Within r2SCAN meta-GGA, NbVRh4Sn2 in Cmmm (remark: not the ground state) is found to have a volume of the conventional unit cell (16 atoms) of 251.4 Å³ and a volume per atom of 15.71 Å³.
sulvanite-type Cu3TaTe4 was studied in r2SCAN meta-GGA, where its volume of the conventional unit cell (8 atoms) equals 211.9 Å³.
Within HISS+SOC, Ba2HgSOBr2 in Cm, no. 8 is found to have a volume of the conventional unit cell of 435.7 Å³, a number of atoms in the cell of 14 and a volume per atom of 31.12 Å³.
Within SG4, Al2SnGeO7 in Cm, no. 8 is found to have a volume of the conventional unit cell of 253.1 Å³ and a number of atoms in the cell of 22.
Within DFT (PBEsol), Na2CdSiSe2S2 in C2, no. 5 is found to have a volume of the conventional unit cell of 349.7 Å³ and a number of atoms in the cell of 16.
Within r2SCAN meta-GGA, Sc2MgZrRh4 in R-3m, no. 166 is found to have a volume of the conventional unit cell (hexagonal axes, Z = 3) of 393.8 Å³.
Rh2Pd3Pt3 in C222, no. 21 was studied in r2SCAN meta-GGA, where its volume of the conventional unit cell (Z = 2) equals 235.6 Å³ and its volume per atom equals 14.72 Å³.
Within r2SCAN meta-GGA, BaMgCdTe3 in Cmcm, no. 63 is found to have a volume of the conventional unit cell (24 atoms) of 789.1 Å³.